CrMoSe2S2 (P-6m2), at 600 K
functional: r2SCAN+rVV10
median velocity of phonons carrying heat along the best-conducting direction: 2.7 km s⁻¹
median τph (heat carriers, highest-κ direction): 15 ps